We ran LDA on hexagonal ZrAuGa (P63mc, hexagonal) and found that its unit cell volume is 106.3 Å³ and its number of atoms in the cell is 6.

We ran MACE-MPA-0 (machine-learned potential) on monoclinic Cs2In2As2O (C2/m, monoclinic) and found that its unit cell volume (14 atoms) is 428.8 Å³.

We ran PBEsol on monoclinic Ga8P3As4Sb (Pm, monoclinic) and found that its cell volume is 357.4 Å³, its number of formula units Z is 1 and its volume per atom is 22.34 Å³.

When orthorhombic CsBH2F2 (Imm2, orthorhombic) is calculated with HSE06, the unit cell volume (12 atoms) is 216.6 Å³.

When ZrTi2Pt2NiGe3 (Imm2) is calculated with r²SCAN, the unit-cell volume (Z = 2) is 311.7 Å³.

When In2SiGeO7 (Cm) is calculated with PBEsol+D3(BJ), the conventional cell volume (Z = 2) is 270.1 Å³.

When rhombohedral Ba4Pd3 (R-3m, rhombohedral) is calculated with r²SCAN, the unit cell volume (hexagonal axes, 21 atoms) is 697.8 Å³.

When monoclinic In2Sb2Te3Se3 (Pm, monoclinic) is calculated with HSE06+D3(BJ), the unit cell volume (10 atoms) is 275.4 Å³.

We ran HSE06 on NaInSi2O6 pyroxene and found that its volume of the unit cell (40 atoms) is 468.8 Å³.

We ran PBE+D3(BJ) on tetragonal strontium hydride iodide (P4/nmm, tetragonal) and found that its volume of the conventional unit cell (6 atoms) is 151.0 Å³.

When orthorhombic Sr4PdAg3 (Pmm2, orthorhombic) is calculated with r²SCAN, the unit-cell volume (Z = 1) is 243.9 Å³.

We ran r²SCAN on monoclinic Ag2Au4Sn3 (C2/m, monoclinic) and found that its conventional cell volume is 400.9 Å³ and its number of atoms in the cell is 18.